At the r²SCAN level, TiWB$_4$ (Immm, no. 71) shows a worst-axis resistivity scaling figure of merit ρ$_0$ × λ of 9.14 ×10⁻¹⁶ Ω m².
According to r²SCAN, ZrTi5Zn4 (P4/mmm) has a calculated bandgap energy of 0.00 eV.
At the r²SCAN level, a defect pair of a missing O atom and substitutional Sr on the Hf site in ordered Hf$_{0.5}$Zr$_{0.5}$O$_2$ (Pc, no. 7) (compositionally ordered alloy) (remark: the host may rearrange around Sr_Hf–v_O(+2)) shows a binding energy (Sr$_{Hf}^{×}$ + v$_{O}^{••}$ → (Sr$_{Hf}$-v$_{O}$)$^{••}$, isolated defects minus complex) of 1.08 eV.
According to HSE, PbFe$_2$PaO$_8$ (I-4m2, no. 119) has a calculated bandgap energy of 0.00 eV.